Simulation summary

| crystal | symmetry | case | functional | remark | result |
|---|---|---|---|---|---|
| Cd<sub>2</sub>Cu<sub>2</sub>Ba<sub>2</sub>S<sub>5</sub> | C2/m | H interstitial (H<sub>i</sub>) | r2SCAN with HSE06 band edges | - | zero-phonon line for electron capture in charge state 0 1.13 eV; reorganization energy for electron capture by the q = 0 defect 0.44 eV; mean energy of the phonons coupled to electron capture by a center of charge 0 23 meV; lower-bound Huang-Rhys factor for capture of an electron by the defect with charge 0 18.9; classical barrier height E<sub>b</sub> for radiationless electron capture at defect charge 0 0.27 eV; PL peak position for radiative electron capture by the 0 charge state 0.69 eV |
| kesterite ZnAg<sub>2</sub>GeS<sub>4</sub> | - | - | strained cells' stresses (r2SCAN) | - | longitudinal elastic constant supplied to AMSET 90 GPa |
| InSrNaF<sub>6</sub> | P312 | - | r2SCAN | - | frequency of the lowest Γ-point optical mode (negative values denote imaginary frequencies) 69.28 1/cm; one-third of the trace of the high-frequency dielectric tensor 2.014; mean long-wavelength refractive index 1.419; signed birefringence (n<sub>ε</sub> − n<sub>ω</sub>) -0.007 |
| Ti<sub>2</sub>Al<sub>0.25</sub>Sn<sub>0.75</sub>C | P6<sub>3</sub>/mmc | chemically disordered alloy | r2SCAN | - | ΔH<sub>mix</sub> -15.7 meV atom⁻¹; mixing enthalpy interaction parameter -0.336 eV per shared site; density 5.79 g/cm³; (V − V<sub>Vegard</sub>)/V<sub>Vegard</sub> -0.3 % |
| C<sub>12</sub>H<sub>14</sub>Br<sub>2</sub>CdN<sub>2</sub> | P2<sub>1</sub>/c | - | r2SCAN+rVV10 | - | energy separation between the two highest valence bands 0.00 eV |
| La4AsTe3 | R-3m | - | SG4 | - | electronic DOS in a window of about ±0.2 eV centered on the Fermi energy 0.546 states/eV per atom |
| InPdLa<sub>2</sub> | P4/mmm | - | r2SCAN | - | unscreened Drude ħω_p 3.92 eV; lowest unscreened intraband plasma energy over electric-field directions 3.54 eV; energy of the lowest-lying plasmon 10.55 eV; plasmonic FOM (−Re ε/Im ε) at 633 nm 0.19; solar-weighted absorptance of an optically thick sample 41 %; T<sub>lum</sub> (film thickness 10 nm) 25 % |
| PdWSi | Pnma | - | r2SCAN | doubtful: it relaxed to a cell whose proportions differ from the given one's by over 8% | electronic DOS in a window of about ±0.4 eV centered on the Fermi energy 0.469 states/eV per atom |
| CaZr(BO3)2 | R-3 | - | r2SCAN | - | incompressibility 123 GPa |
| HfTiNbPd | P4mm | - | r2SCAN | - | modulus of the titanium nuclear quadrupole coupling e²Qq/h 9.83 MHz; highest Ti NQR frequency 2.11 MHz; EFG V<sub>zz</sub> (Nb) 9.19 ×10²¹ V/m²; EFG asymmetry parameter η at the Nb site 0.00; modulus of the niobium nuclear quadrupole coupling e²Qq/h 71.1 MHz; highest Nb NQR frequency 11.9 MHz |
| Mg<sub>2</sub>Cs<sub>3</sub>Br<sub>5</sub>Cl<sub>2</sub> | I4/mmm | - | r2SCAN+rVV10 | - | conduction-band density-of-states effective mass 0.51 m_e; effective conduction band density of states (300 K) 9.1e+18 cm^-3; E<sub>CB2</sub> − E<sub>CB1</sub> 0.79 eV; hole effective mass 4.4 m_e; m<sub>h</sub>* (DOS) 10 m_e; effective density of states in the valence band at 300 K 7.9e+20 cm^-3 |
| AuCuLaSi<sub>2</sub> | I-4m2 | - | r2SCAN | - | wavelength of the dip in reflectivity 580 nm; dip reflectance 45 % |